Simulation summary

SrCaI4 [Cmmm, #65] by r²SCAN+SOC => conventional cell volume 551.6 Å³, number of atoms in the cell 12